Simulation summary

[r2SCAN+rVV10] SSb₂Y₃ (Immm, orthorhombic): unscreened plasma energy of free electrons = 3.87 eV, least unscreened plasma energy over polarisations = 3.60 eV, lowest plasmon = 1.13 eV, width of clear window above plasmon = 0.00 eV, sunlight absorbed by an opaque piece = 62 %, daylight through a 10 nm film = 43 %
[DFT-r2SCAN] LaMgMnSi₂ (I4̄m2, tetragonal): net moment = 0.7 μB per atom
[PET-OMat-S (machine-learned potential)] delta-AuSn, +1.2% (0001) biaxial strain: lowest optical phonon at the zone centre (negative if imaginary) = 39.25 cm⁻¹
[DFT-PBEsol] Cd₂MgSeTe₂ (Imm2, orthorhombic) (remark: doubtful): static permittivity = 10
[DFT-r2SCAN] AuBa₈IrPt₂ (Cmmm, orthorhombic): colour CIELAB (L*) = 71, colour CIELAB (a*) = 1, colour CIELAB (b*) = 21, colour CIELAB (C*) = 21
[r2SCAN+rVV10] C12H16Cl2N4Ni (P21/c): electrons per atom (filled shells, C 2p) = 2.8, band centre from the valence band top (filled shells, C 2p) = -5.65 eV, electrons per atom (filled shells, Cl 3p) = 5.7, band centre from the valence band top (filled shells, Cl 3p) = -2.11 eV
[DFT-r2SCAN] AlFeGa₄ (I4/mcm, tetragonal), (101) face, terminated by a half-occupied layer of Ga₂Al over Ga, Fe, Ga, Ga₂Al and Ga: outer atoms move out from slab middle (Al) = -0.10 Å
[DFT-r2SCAN] TiTaCo2Ir2Zn2 (P-4m2): net moment = 0.0 μB per atom